DFT results

crystal, symmetry, theory, "phonon-limited resistivity at 300 K along the most conductive direction (r2SCAN, with any spin-orbit correction) [μΩ cm]"
In5S7, C2/m, DFT (r2SCAN), 45.12